Simulation summary

r2SCAN+U gives ZnMn2O4 in I41/amd a maximum altermagnetic spin splitting of 0.29 eV and an average AM spin splitting of 0.073 eV.